Formula & Symmetry & Functional & Volume of the conventional unit cell (Z = 2) [Å³] & Volume per atom [Å³] \\
\hline
Hf$_{2}$N$_{2}$S & I4/mmm & LC-ωPBE & 195.1 & 19.51 \\